r2SCAN, for the best-conducting or the mean polarisation gives C40 NbSi2 (space group P6222) (remark: above a zero of ε1 at 0.81 eV that is too damped to count) an energy of the lowest-lying plasmon mode for the most conducting or the mean polarization of 20.38 eV.